{"compound": "In1 Li1 O8 Se2", "space_group": "C2/m, monoclinic", "method": "r²SCAN with spin–orbit coupling", "hole-band spin splitting [meV]": 0.00, "linear-in-k valence-band spin-splitting parameter [eV Å]": 0.00, "CB spin splitting [meV]": 0.00, "spin-splitting strength α in the conduction band [eV Å]": 0.00}
{"compound": "KPb2BiCl8", "space_group": "P2/m", "method": "r²SCAN with spin–orbit coupling", "hole-band spin splitting [meV]": 0.00, "linear-in-k valence-band spin-splitting parameter [eV Å]": 0.00, "CB spin splitting [meV]": 0.00, "spin-splitting strength α in the conduction band [eV Å]": 0.00}
{"compound": "Ca3 Cs4 H10", "space_group": "I4/mmm, tetragonal", "method": "r²SCAN with spin–orbit coupling", "hole-band spin splitting [meV]": 0.00, "linear-in-k valence-band spin-splitting parameter [eV Å]": 0.00, "CB spin splitting [meV]": 0.00, "spin-splitting strength α in the conduction band [eV Å]": 0.00}
{"compound": "Ba2 Ca3 Sb4", "space_group": "P21/c, monoclinic", "method": "r²SCAN with spin–orbit coupling", "hole-band spin splitting [meV]": 0.00, "linear-in-k valence-band spin-splitting parameter [eV Å]": 0.00, "CB spin splitting [meV]": 0.00, "spin-splitting strength α in the conduction band [eV Å]": 0.00}
{"compound": "Mg1 O6 Te2 Zn1", "space_group": "C2/c, monoclinic", "method": "r²SCAN with spin–orbit coupling", "hole-band spin splitting [meV]": 0.00, "linear-in-k valence-band spin-splitting parameter [eV Å]": 0.00, "CB spin splitting [meV]": 0.00, "spin-splitting strength α in the conduction band [eV Å]": 0.00}
{"compound": "Al2 Sr1 Te4", "space_group": "I4/m, tetragonal", "method": "r²SCAN with spin–orbit coupling", "hole-band spin splitting [meV]": 0.00, "linear-in-k valence-band spin-splitting parameter [eV Å]": 0.00, "CB spin splitting [meV]": 0.00, "spin-splitting strength α in the conduction band [eV Å]": 0.00}
{"compound": "C12H17N3O3", "space_group": "P-1", "method": "r²SCAN with spin–orbit coupling", "hole-band spin splitting [meV]": 0.00, "linear-in-k valence-band spin-splitting parameter [eV Å]": 0.00, "CB spin splitting [meV]": 0.00, "spin-splitting strength α in the conduction band [eV Å]": 0.00}